DFT results

With PBE0-1/3, we obtain for Si$_2$H$_2$Cl$_4$ in P2$_1$/c, monoclinic a calculated band gap of 7.2 eV.

Calculations on AmMoO4Br in P-1 with r²SCAN yield a calculated band gap of 0.6 eV.

With HSE, we obtain for SnGe$_2$S$_3$ in Pnma, orthorhombic a calculated band gap of 1.2 eV.

With HSE, we obtain for Ca2FeIrO6 in C2/m a calculated band gap of 0.0 eV.